Computed values

formula  space group  system  functional  remark  result  measured
wurtzite beryllia  -  -  PBEsol  -  heat of formation -2.8 eV/atom  formation enthalpy = -145.7 kcal/mol (bromellite)
BaCaZrSnO6  F-43m  -  r2SCAN  -  mean Ba Bader volume 21.6 Å^3; mean Ca Bader volume 14.0 Å^3; mean Zr Bader volume 9.6 Å^3; mean Sn Bader volume 9.3 Å^3; mean O Bader volume 14.2 Å^3  -
MnTa2O6 (manganese tantalate)  P42/mnm  T = 300 K  r2SCAN+U  -  50% quantile of the κ_L-weighted phonon frequency distribution for a 100 nm grain size 86 cm-1; 90% quantile of the κ_L-weighted phonon frequency distribution for a 100 nm grain size 267 cm-1  -
YRh3Ge2  P63/mmc  -  r2SCAN  -  imaginary part of the interband dielectric function at 0.5 eV 44; imaginary part of the interband dielectric function at 0.75 eV 23; imaginary part of the interband dielectric function at 1 eV 26; imaginary part of the interband dielectric function at 1.25 eV 21; imaginary part of the interband dielectric function at 1.5 eV 17; imaginary part of the interband dielectric function at 2 eV 16  -
AsTeAt  P3m1  -  r2SCAN+rVV10  -  electron effective mass m_n* (density of states) 0.62 m0; conduction band effective density of states N_c at 300 K 1.2e+19 per cm³; splitting between the lowest and second-lowest conduction bands 0.45 eV; m_h* 0.51 m0; density-of-states mass m_d* for holes 2.9 m0; hole effective density of states (Nv) at 300 K 1.2e+20 per cm³  -
WOBr4  I4  -  r2SCAN and r2SCAN+rVV10  signs depend on the cell's orientation  ionic part of the EO coefficient r33 15.2 pm/V; ionic part of the EO coefficient r13 1.85 pm/V; ionic part of the EO coefficient r51 1.05 pm/V; ionic part of the EO coefficient r41 0.51 pm/V  -
CoBe8Ga  R-3m  -  r2SCAN with the coupling to phonons  -  Sommerfeld constant γ from r2SCAN 8.51 mJ/(mol K²)  -
PtPuBr6  C2/m  -  r2SCAN+rVV10  -  electron effective mass m_n* (density of states) 9.0 m0; conduction band effective density of states N_c at 300 K 6.8e+20 per cm³; splitting between the lowest CB and the next like-spin CB 0.10 eV; m_h* 1.9 m0; density-of-states mass m_d* for holes 13 m0; hole effective density of states (Nv) at 300 K 1.1e+21 per cm³  -
Mg5PdGa4  P4/mmm  -  r2SCAN  -  average partial charge on magnesium by Bader partitioning 1.56 e; average partial charge on palladium by Bader partitioning -1.86 e; average partial charge on gallium by Bader partitioning -1.48 e  -
SrMg2Bi2(10-11) [P-3m1]/Si3N4(10-10) [P63/m]  -  -  r2SCAN+rVV10  -  ideal work of separation 1.62 J/m²; shortest interatomic distance across the interface 2.01 Å; interface dipole Δ -1.12 eV  -
Be2SnZn2Te5  Imm2  -  MACE-MPA-0 (machine-learned potential)  doubtful: the cell is unstable against strain in DFT  arithmetic mean of the Voigt and Reuss shear moduli 8.75 GPa; polycrystalline Young's modulus (Hill) 24.39 GPa; Hill-averaged Poisson ratio 0.394; isotropic aggregate V_P 3.110 km s⁻¹; shear sound speed (polycrystalline) 1.303 km s⁻¹; Debye temperature Θ_D from the average sound velocity 142.5 K  -
Ac2MgRuO6  Fm-3m  -  r2SCAN  -  hole effective density of states (Nv) at 300 K 8.8e+20 per cm³; E(VB) − E(VB−1) in the spin channel of the valence-band maximum 2.29 eV; energy distance to the opposite-spin VBM 0.48 eV  -
EuAu2Si2  I4/mmm  -  r2SCAN  -  imaginary part of the interband dielectric function at 0.5 eV 82; imaginary part of the interband dielectric function at 0.75 eV 42; imaginary part of the interband dielectric function at 1 eV 24; imaginary part of the interband dielectric function at 1.25 eV 16; imaginary part of the interband dielectric function at 1.5 eV 13; imaginary part of the interband dielectric function at 2 eV 13  -
CrVZrN3  P3m1  -  PBEsol+DMFT  -  maximum PM-phase persistent d-shell moment 2.388 μB; highest instantaneous on-site magnetic moment of the d electrons 2.741 μB  -
CdS(110) [F-43m]/CdTe(110) [F-43m] heterointerface  -  -  r2SCAN+rVV10 with HSE06 band edges  -  hole barrier from CdS into CdTe -0.72 eV; electron barrier from CdTe into CdS 0.10 eV  the interface of CdTe with CdS: valence band offset = 0.94 eV (in size), conduction band offset = 0.03 eV (CdTe's edge is the higher, approximate, actual solar-cell interface)
orthorhombic perovskite sodium magnesium hydride  -  T = 300 K  r2SCAN  -  median free path of the heat carriers 46 nm; median speed of heat-carrying phonons 4.0 km s⁻¹; thermal-conductivity-weighted median phonon lifetime 8.7 ps  -